crystal & symmetry & theory & unscreened plasma energy of free electrons [eV] & least unscreened plasma energy over polarisations [eV] & lowest plasmon [eV] & plasmonic quality −ε1/ε2 at 633 nm & sunlight absorbed by an opaque piece [%] & daylight through a 10 nm film [%] \\
\hline
AgAl & P2$_1$/m & DFT-r2SCAN & 5.88 & 5.30 & 12.34 & 0.22 & 30 & 13 \\
Ta2AuAl & Pmmm & DFT-r2SCAN & 4.27 & 3.09 & 16.29 & 0.01 & 42 & 24 \\